Computed values

In experiments on the interface of GaAs with Lu2O3, the conduction band offset is 2.1 eV (Lu2O3's edge is the higher, ALD film, internal photoemission).
Task: estimate the r2SCAN with hybrid band edges result for GaAs covered by Lu$_2$O$_3$ (remark: a learned potential made the glass; this method failed its lab check).
Answer: conduction band discontinuity (Lu$_2$O$_3$ relative to GaAs) 1.903 eV and valence band discontinuity (hole barrier) 2.36 eV

Q: What does r2SCAN+rVV10 with HSE06 band edges give for the hexagonal Mg(0001)/orthorhombic FeAs$_2$(010) contact (remark: this method failed a lab check: a barrier's change between two metals on one substrate)?
A: The electron Schottky barrier is 0.401 eV and the hole Schottky barrier is 0.922 eV.

Task: estimate the r2SCAN with hybrid band edges result for InAs covered by Nb$_2$O$_5$ (remark: a learned potential made the glass; this method failed its lab check).
Answer: conduction band discontinuity (Nb$_2$O$_5$ relative to InAs) 1.996 eV and valence band discontinuity (hole barrier) 3.036 eV

Task: estimate the r2SCAN with HSE06 band edges result for 3C-SiC(001) contacted by MgY (remark: this method failed its lab check).
Answer: electron Schottky barrier 0.30 eV and hole Schottky barrier 1.92 eV

Task: estimate the r2SCAN with HSE06 band edges result for Si(111) contacted by OsB$_2$ (remark: this method failed its lab check).
Answer: electron Schottky barrier 0.57 eV and hole Schottky barrier 0.55 eV

Task: estimate the r2SCAN+rVV10 with HSE06 band edges result for the tetragonal NbIr(110)/cubic AlP(110) contact (remark: this method failed a lab check: a barrier's change between two metals on one substrate).
Answer: electron Schottky barrier 0.618 eV and hole Schottky barrier 1.65 eV

Task: estimate the r²SCAN result for the ZrB$_2$/GaN interface with ZrB$_2$(0001) ∥ GaN(0001) (remark: the cell has a built-in field; an idealized interface; this method failed its lab check on Si and Ge).
Answer: n-type SBH 1.13 eV and p-type Schottky barrier height 1.22 eV

Q: What does r2SCAN with HSE06 band edges give for ZnO(0001) contacted by TiS (remark: this method failed its lab check)?
A: The electron Schottky barrier is -0.74 eV and the hole Schottky barrier is 3.24 eV.